[r2SCAN+rVV10] TaTe4I [P-1]: number of 5d electrons per tantalum atom in filled states = 4.1, number of 5s electrons per tellurium atom in filled states = 1.9, centre of gravity of the occupied Te 5s states with respect to the top of the valence band = -10.97 eV, number of 5p electrons per tellurium atom in filled states = 4.0, centre of gravity of the occupied Te 5p states with respect to the top of the valence band = -2.75 eV, number of 5p electrons per iodine atom in filled states = 5.3
[r2SCAN+rVV10] Tl2PuSe3 [P21/m]: number of 6s electrons per thallium atom in filled states = 1.9, centre of gravity of the occupied Tl 6s states with respect to the top of the valence band = -4.21 eV, number of 6p electrons per thallium atom in filled states = 1.0, number of 6d electrons per plutonium atom in filled states = 2.3, number of 5f electrons per plutonium atom in filled states = 5.1, centre of gravity of the occupied Pu 5f states with respect to the top of the valence band = -1.51 eV
[r2SCAN] Mg2VSbO6 [R3]: number of 3d electrons per vanadium atom in filled states = 3.1, centre of gravity of the occupied V 3d states with respect to the top of the valence band = -2.29 eV, number of 5s electrons per antimony atom in filled states = 0.7, centre of gravity of the occupied Sb 5s states with respect to the top of the valence band = -9.98 eV, number of 5p electrons per antimony atom in filled states = 1.1, centre of gravity of the occupied Sb 5p states with respect to the top of the valence band = -6.79 eV
[r2SCAN] IrPt2Au [R-3m]: number of 5d electrons per iridium atom in filled states = 7.8, occupied Ir 5d band centre relative to EF = -3.51 eV, number of 5d electrons per platinum atom in filled states = 8.9, occupied Pt 5d band centre relative to EF = -3.50 eV, number of 5d electrons per gold atom in filled states = 9.7, occupied Au 5d band centre relative to EF = -4.39 eV
[r2SCAN+rVV10] Pu3Br7Cl [P3m1]: number of 6d electrons per plutonium atom in filled states = 1.6, number of 5f electrons per plutonium atom in filled states = 5.5, occupied Pu 5f band centre relative to EF = -1.08 eV, number of 4p electrons per bromine atom in filled states = 5.3, occupied Br 4p band centre relative to EF = -4.11 eV, number of 3p electrons per chlorine atom in filled states = 5.3
[r2SCAN] TiTa3Nb6 [P21/m]: number of 3d electrons per titanium atom in filled states = 2.8, occupied Ti 3d band centre relative to EF = -1.14 eV, number of 5d electrons per tantalum atom in filled states = 3.9, occupied Ta 5d band centre relative to EF = -1.68 eV, number of 4d electrons per niobium atom in filled states = 4.3, occupied Nb 4d band centre relative to EF = -1.65 eV
[r2SCAN] Ca4Pu3RuN8 [R-3m]: number of 2p electrons per nitrogen atom in filled states = 4.1, occupied N 2p band centre relative to EF = -2.84 eV
[r2SCAN] Co4PtIn5 [P4/mmm]: number of 5p electrons per indium atom in filled states = 2.3, occupied In 5p band centre relative to EF = -4.20 eV
[r2SCAN] UNi2As2 [P4/nmm]: number of 6d electrons per uranium atom in filled states = 2.7, number of 5f electrons per uranium atom in filled states = 3.1, occupied U 5f band centre relative to EF = -0.53 eV, number of 3d electrons per nickel atom in filled states = 8.9, occupied Ni 3d band centre relative to EF = -2.25 eV, number of 4s electrons per arsenic atom in filled states = 1.5
[r2SCAN+U] FeSc2TiO6 [P1]: number of 2p electrons per oxygen atom in filled states = 5.0, centre of gravity of the occupied O 2p states with respect to the top of the valence band = -3.87 eV
[r2SCAN+rVV10] Cs4CdBi2 [R-3m]: number of 5p electrons per cesium atom in filled states = 6.0, centre of gravity of the occupied Cs 5p states with respect to the top of the valence band = -9.65 eV, number of 4d electrons per cadmium atom in filled states = 10, centre of gravity of the occupied Cd 4d states with respect to the top of the valence band = -8.63 eV, number of 6s electrons per bismuth atom in filled states = 1.9, centre of gravity of the occupied Bi 6s states with respect to the top of the valence band = -9.59 eV
[r2SCAN] La2Au3Al4Si2 [Cmmm]: number of 5d electrons per lanthanum atom in filled states = 2.2, occupied La 5d band centre relative to EF = -2.41 eV, number of 4f electrons per lanthanum atom in filled states = 0.2, occupied La 4f band centre relative to EF = -1.91 eV, number of 5d electrons per gold atom in filled states = 9.5, occupied Au 5d band centre relative to EF = -5.84 eV